r²SCAN gives orthorhombic Y4ZnS2 in Cmcm a N(E_F) of 0.74 per eV per atom.

GGA-PBEsol predicts that NbV3Au2 in P-1 (remark: doubtful: the cell and its end members may not have kept one structure) has a mixing enthalpy with respect to C2/m V2Au and C2/m Nb2Au of 16.85 meV atom⁻¹.

r²SCAN gives usovite (Ba2CaMgAl2F14) (at 600 kelvin) a frequency at 50% cumulative lattice thermal conductivity of 51 cm-1 and a frequency at 90% cumulative lattice thermal conductivity of 352 cm-1.

r²SCAN predicts that cubic ScRuPdGa in F-43m has an ω_p of 2.93 eV, a Fermi velocity v_F (rms) of 4.95 ×10⁵ m/s and a product of electrical resistivity ρ and carrier mean free path λ of 32.0 ×10⁻¹⁶ Ω m².

r2SCAN with HSE06 band edges predicts that F_{O} in monoclinic Sr2BiScO6 in P21/c (4e site at (0.18, 0.02, 0.25), most favorable growth conditions for the defect) (remark: further charges may be stable) has a formation energy with the Fermi level at midgap of 0.39 eV.

r²SCAN predicts that Pd in place of Ti at the interface of TiSi(101) on Si(001) (1.69×10¹⁴ per cm²) (remark: another sort of site lies lower; a lone dopant may differ; an idealized interface; this method failed its lab check) has an electron SBH of 0.44 eV and a Schottky barrier height for holes of 0.34 eV.

PET-OMat-S (machine-learned potential) predicts that cubic Cs2NaGaBr6 in Fm-3m has a ΔE_f of -1.49 eV atom⁻¹.

r2SCAN+rVV10 predicts that an orthorhombic BiTiNbO6(110) slab in Pna21 has an E_vac − E_VBM of 5.82 eV.